We ran r²SCAN on Lu3TaO7 (#2) (remark: without LO-TO splitting) and found that its highest zone-center phonon frequency is 915 cm⁻¹.
We ran r²SCAN on La2NiIr3Ge4 (#115) and found that its quadrupole coupling size (Ni) is 17.1 MHz and its highest NQR line (Ni) is 8.55 MHz.
We ran r2SCAN+rVV10 on Cs3Bi3NpSe8 (#166) and found that its theoretical least direct gap is 1.28 eV and its theoretical band gap with spin-orbit coupling is 0.96 eV.
We ran r2SCAN+rVV10 on Cs2SnAsH (P21/m) and found that its field gradient Vzz (H) is 0.67 ×10²¹ V/m², its field gradient's asymmetry (H) is 0.08, its quadrupole coupling size (H) is 0.047 MHz and its highest NQR line (H) is 0.036 MHz.
When MgHg2Be2S5 (#119) is calculated with MN12-L, the mean electron effective mass is 0.23 electron masses.
We ran r2SCAN+rVV10 on Sr2OTe (#63) and found that its energy above hull is 97 meV/atom, its cohesive energy is 4.75 eV/atom, its density is 4.72 g/cm³ and its formation energy with spin-orbit coupling is -2.440 eV/atom.
When CaMnO3 (Cmcm) is calculated with r2SCAN+U, the mean electron effective mass is 1.60 electron masses.
We ran r2SCAN+U on Ni3OF5 (#38) and found that its energy above hull is 68 meV/atom and its density is 4.81 g/cm³.
We ran r2SCAN+rVV10 on LiBaScCl6 (P-31c) and found that its field gradient Vzz (Cl) is 4.88 ×10²¹ V/m², its field gradient's asymmetry (Cl) is 0.47, its quadrupole coupling size (Cl) is 9.64 MHz and its highest NQR line (Cl) is 5.00 MHz.
When Ca3Mo2O7 (#9) (at 600 K) is calculated with r2SCAN+U, the lattice thermal conductivity is 2.9 W/(m K), the isotopically pure lattice thermal conductivity is 2.9 W/(m K), the lattice thermal conductivity in 100 nm grains is 2.4 W/(m K), the lattice thermal diffusivity is 0.93 mm²/s, the isochoric heat capacity is 3.06 MJ/(m³ K) and the heat capacity weighted anharmonic linewidth percent of frequency is 4.2.
When La6CuSe5 (#12) is calculated with GGA-PBEsol, the formation energy is -1.7 eV per atom.
When ScAlF6 (#225) is calculated with PET-MAD-S 1.6 (machine-learned potential), the formation energy is -4.1 eV per atom.
We ran HSE on RbVP2O8 (#12) and found that its mean distance from the V site to its 6 nearest neighbours is 1.840 Å.
We ran r2SCAN+rVV10 on Cs2ZrCl6 (#225) and found that its bulk modulus is 16 GPa.
We ran r²SCAN on Y5Ga2As (#140) and found that its nearest neighbours (Y–Ga) is 2.90 Å and its nearest neighbours (Y–As) is 3.13 Å.
We ran r2SCAN+rVV10 on Na5UTe5 (#12) and found that its electron mass (along b) is 2.1 m_e, its electron mass (at 20° from [101]) is 3.5 m_e and its electron mass (at 10° from [10−1]) is 12 m_e.